{"compound": "Na5RhO4", "space_group": "#12", "method": "HSE06", "theoretical direct band gap [eV]": 1.84}
{"compound": "K2Ba4O5", "space_group": "#166", "method": "r2SCAN+rVV10", "theoretical direct band gap [eV]": 2.57}
{"compound": "CmOAt", "space_group": "#129", "method": "HSE06", "theoretical direct band gap [eV]": 3.60, "theoretical band gap in the presence of spin-orbit coupling [eV]": 2.69}
{"compound": "Ba2HgSe3", "space_group": "#62", "method": "HSE06", "theoretical direct band gap [eV]": 1.83, "theoretical band gap in the presence of spin-orbit coupling [eV]": 1.71}
{"compound": "Cd2MnTeO6", "space_group": "#14", "method": "HSE06", "theoretical direct band gap [eV]": 1.81, "density ρ [g/cm^3]": 7.00, "energy above the convex hull of competing phases [meV/atom]": 27}
{"compound": "Ca3SnCl8", "space_group": "R-3m", "method": "HSE06", "theoretical direct band gap [eV]": 4.69, "theoretical band gap in the presence of spin-orbit coupling [eV]": 4.31, "theoretical minimum vertical band gap in the presence of SOC [eV]": 4.64}
{"compound": "MgVSiO5", "space_group": "#1", "method": "HSE06", "theoretical direct band gap [eV]": 2.94}
{"compound": "YbYV2O8", "space_group": "#119", "method": "HSE06", "theoretical direct band gap [eV]": 4.49}
{"compound": "AgTeO2(NO3)", "space_group": "Pbcn", "method": "HSE06", "theoretical direct band gap [eV]": 3.61, "theoretical band gap in the presence of spin-orbit coupling [eV]": 3.54, "theoretical minimum vertical band gap in the presence of SOC [eV]": 3.54}
{"compound": "Cs2Ni2RhSe4", "space_group": "C2/m", "method": "HSE06", "theoretical direct band gap [eV]": 1.44, "density ρ [g/cm^3]": 5.05, "energy above the convex hull of competing phases [meV/atom]": -6}
{"compound": "copper diphosphide", "space_group": "#14", "system": "based on the r2SCAN crystal structure", "method": "DD-r2SCANH with spin-orbit coupling", "theoretical direct band gap [eV]": 1.37}
{"compound": "Sr3Sc2O5Cl2", "space_group": "#139", "method": "HSE06", "theoretical direct band gap [eV]": 6.07, "theoretical band gap in the presence of spin-orbit coupling [eV]": 5.78}
{"compound": "Rb2CdH4", "space_group": "Pnma", "method": "HSE06", "theoretical direct band gap [eV]": 4.91, "theoretical band gap in the presence of spin-orbit coupling [eV]": 4.87}
{"compound": "Cu2PdF8", "space_group": "C2/m", "method": "HSE06", "theoretical direct band gap [eV]": 2.99}
{"compound": "CsGdCdSe3", "space_group": "#63", "method": "PBE", "theoretical direct band gap [eV]": 1.37, "experimental value": "band gap = 2.54 eV (single crystal, (001) face)"}
{"compound": "defect chalcopyrite cadmium gallium telluride", "method": "HSE06", "theoretical direct band gap [eV]": 1.95, "density ρ [g/cm^3]": 5.49, "energy above the convex hull of competing phases [meV/atom]": -17, "experimental value": "density = 5.77 g/cm³ (defect chalcopyrite)"}
{"compound": "VP3O9", "space_group": "P212121", "method": "HSE06", "theoretical direct band gap [eV]": 3.43}
{"compound": "Sr2EuSbO6", "space_group": "#14", "method": "HSE06", "theoretical direct band gap [eV]": 3.68}
{"compound": "Ca2MnTcN4", "space_group": "#59", "method": "HSE06", "theoretical direct band gap [eV]": 1.21}
{"compound": "RbTlO2", "space_group": "#166", "method": "HSE06", "theoretical direct band gap [eV]": 2.16, "theoretical band gap in the presence of spin-orbit coupling [eV]": 2.02}
{"compound": "AuSe4S2Cl2", "space_group": "P-1", "method": "HSE06", "theoretical direct band gap [eV]": 1.17, "theoretical band gap in the presence of spin-orbit coupling [eV]": 1.04}
{"compound": "ordered AgBSe0.5S1.5", "space_group": "#5", "method": "HSE06", "theoretical direct band gap [eV]": 2.90, "theoretical band gap in the presence of spin-orbit coupling [eV]": 2.71}
{"compound": "YMoN3", "space_group": "#15", "method": "HSE06", "theoretical direct band gap [eV]": 3.20, "density ρ [g/cm^3]": 5.02, "energy above the convex hull of competing phases [meV/atom]": 1}
{"compound": "ordered Cd0.5Zn0.5Sb2", "space_group": "#22", "method": "HSE06", "theoretical direct band gap [eV]": 0.57}